DFT results

Ag2HgBr4 (space group I-4) was studied in DD-r²SCANH with spin-orbit coupling, where its smallest vertical gap relative to the band gap E_g, both from DD-r2SCANH equals 0.00 eV. ZrW3N4 (space group Pm-3m) (lattice fixed to that of ZrTi3N4) was studied in PBEsol, where its mean NN distance equals 2.157 Å and its mean distance between the tungsten site and the 6 closest atoms equals 2.157 Å. Within r2SCAN, Rb2AgF4 (space group Cmce) is found to have a V/N of 19.2 Å^3/atom. Within PBE, TbCoGa (space group Pnma) (treated as non-magnetic) is found to have a V/N of 17.9 Å^3/atom. Within r²SCAN+rVV10, TlPdBr3 (space group R-3c) is found to have a V/N of 27.1 Å^3/atom. Within DD-r²SCANH with spin-orbit coupling, Cd2SbI (space group I-42d) is found to have a calculated band gap of 1.59 eV. Within r²SCAN+U, Li5Ni2CrO4F4 (space group C2/m) is found to have a calculated band gap of 3.25 eV. Within r2SCAN, Li3AcBi2 (space group P-3m1) is found to have a calculated direct gap E_g^dir of 1.09 eV. spinel MgGa2O4 was studied in PBEsol, where its lowest optical phonon frequency at Γ (imaginary shown as negative) equals 132.6 1/cm, its directionally averaged lattice thermal conductivity κ_L at 300 K equals 21.23 W/(m K) and its isotopically pure lattice thermal conductivity κ_pure at 300 K, averaged over x, y and z equals 21.45 W/(m K). Measurements on it find a thermal conductivity of 16.26 W/(m K) (spinel, single crystal, 298 K). LiBF4 (space group I-4) was studied in r²SCAN+rVV10 (remark: without LO-TO splitting), where its highest-frequency Γ mode without LO–TO splitting equals 1048 1/cm. Within r²SCAN+D4, SbAsOSe2 (space group P2_1/c) is found to have an energy separation between the VBM and the opposite-spin valence band edge of 0.00 eV. A nanosheet of PtS2 (space group P-3m1) (3-layer) was studied in CHGNet 0.3.0+D3(BJ) (machine-learned potential), where its energy of cleavage equals 0.67 J/m².